{"compound": "TiTa3Nb2", "space_group": "Cmmm, No. 65", "method": "r2SCAN meta-GGA", "d(log moment)/d(log volume)": 7.74, "bulk modulus [GPa]": 169}
{"compound": "TiMnRu2", "space_group": "Fm-3m", "method": "r2SCAN meta-GGA", "d(log moment)/d(log volume)": 0.70, "bulk modulus [GPa]": 213}
{"compound": "Sr7LaFe8O24", "space_group": "Pm-3m, No. 221", "method": "r2SCAN+U", "d(log moment)/d(log volume)": 0.19, "bulk modulus [GPa]": 169}
{"compound": "CaMgIr4", "space_group": "F-43m, No. 216", "method": "r2SCAN meta-GGA", "d(log moment)/d(log volume)": 2.18, "bulk modulus [GPa]": 194}
{"compound": "CrB-type ScGa", "method": "r2SCAN meta-GGA", "d(log moment)/d(log volume)": 0.36, "bulk modulus [GPa]": 82.4}
{"compound": "V2MnSi", "space_group": "Ama2, No. 40", "method": "r2SCAN meta-GGA", "d(log moment)/d(log volume)": 8.56, "bulk modulus [GPa]": 149}
{"compound": "Sc4CoPdCu2", "space_group": "R-3m, No. 166", "method": "r2SCAN meta-GGA", "d(log moment)/d(log volume)": 1.93, "bulk modulus [GPa]": 100}
{"compound": "MnCo2NiN", "space_group": "P4/mmm, No. 123", "method": "r2SCAN meta-GGA", "d(log moment)/d(log volume)": 0.63}
{"compound": "Zr5Mn4In", "space_group": "P4/mmm, No. 123", "method": "r2SCAN meta-GGA", "d(log moment)/d(log volume)": 0.95, "bulk modulus [GPa]": 83.9}
{"compound": "Ti2MnNiPt2Ga2", "space_group": "P-4m2", "method": "r2SCAN meta-GGA", "d(log moment)/d(log volume)": 2.25, "bulk modulus [GPa]": 155}
{"compound": "La4AgZn3", "space_group": "P4/mmm, No. 123", "method": "r2SCAN meta-GGA", "d(log moment)/d(log volume)": 2.40, "bulk modulus [GPa]": 50.3}
{"compound": "SrMgCo2F8", "space_group": "P2/m, No. 10", "method": "r2SCAN+U", "d(log moment)/d(log volume)": 0.01, "bulk modulus [GPa]": 63.5}
{"compound": "SrEuZn2O2S2", "space_group": "P3m1, No. 156", "method": "r2SCAN meta-GGA", "d(log moment)/d(log volume)": -0.03, "bulk modulus [GPa]": 69.4}
{"compound": "MnRhSb6", "space_group": "C2/m, No. 12", "method": "r2SCAN+rVV10", "d(log moment)/d(log volume)": 1.72, "bulk modulus [GPa]": 67.2}
{"compound": "MnIr2", "space_group": "Cm, No. 8", "method": "r2SCAN meta-GGA", "d(log moment)/d(log volume)": 0.91, "bulk modulus [GPa]": 251}
{"compound": "Ca4Al", "space_group": "Ibam, No. 72", "method": "r2SCAN meta-GGA", "d(log moment)/d(log volume)": -1.04, "bulk modulus [GPa]": 19.2}
{"compound": "ordered Ba0.05Sr0.2Ca0.75", "space_group": "P4/mmm, No. 123", "method": "r2SCAN meta-GGA", "d(log moment)/d(log volume)": 0.26, "bulk modulus [GPa]": 15.5}
{"compound": "BaCu2GaS4", "space_group": "I-42m, No. 121", "method": "r2SCAN meta-GGA", "d(log moment)/d(log volume)": 1.39, "bulk modulus [GPa]": 60.3}
{"compound": "Tb2Mn3Si5", "space_group": "P4/mnc, No. 128", "method": "r2SCAN meta-GGA", "remark": "4f moments left out", "d(log moment)/d(log volume)": 2.40, "bulk modulus [GPa]": 104}
{"compound": "Ca3AlO", "space_group": "Pm-3m, No. 221", "method": "r2SCAN meta-GGA", "d(log moment)/d(log volume)": 0.36, "bulk modulus [GPa]": 54.9}
{"compound": "Sr4Y2Cu4Fe2O15", "space_group": "Fmmm", "method": "r2SCAN+U", "d(log moment)/d(log volume)": 0.30, "bulk modulus [GPa]": 137}
{"compound": "NbTe2", "space_group": "P63/mmc, No. 194", "method": "r2SCAN+rVV10", "d(log moment)/d(log volume)": 1.91, "bulk modulus [GPa]": 27.1}
{"compound": "Ag3Ni2O4", "space_group": "P63/mmc, No. 194", "method": "r2SCAN+U", "d(log moment)/d(log volume)": 0.90, "bulk modulus [GPa]": 149}
{"compound": "Ba5Mg4In4", "space_group": "I4/m, No. 87", "method": "r2SCAN meta-GGA", "d(log moment)/d(log volume)": 3.98, "bulk modulus [GPa]": 24.3}